Compound; Space group; Functional; Result
cubic boron arsenide; -; SevenNet-0 (machine-learned potential); "conventional cell volume 111.7 Å³; number of atoms in the cell 8"
Cu2In2Se3S; C2; PBE0-1/3; "unit-cell volume 381.4 Å³; number of formula units Z 2; volume per atom 23.84 Å³"